First-principles data

compound  space group  theory  magnetic moment per formula unit [μB]
Heusler NbCo2Sn  -  rMGGAC  2.99
K2LiAgP2O7  C222_1  r²SCAN  0.00